According to r2SCAN shifted to the HSE06 gap, Eu2Ge4K4O16U (P-1) has a refractive index at 589 nm in a direction 42° from the b axis of 1.68, a n at 589 nm along the indicatrix axis 34° from the crystallographic c axis of 1.69 and a refractive index for 589 nm light polarised at an angle of 29° to the a-axis of 1.72.
According to HLE16, C6H14O5 (C2) (under 3 GPa pressure) (remark: doubtful) has a directionally averaged hole effective mass (harmonic mean) of 2.791 m0.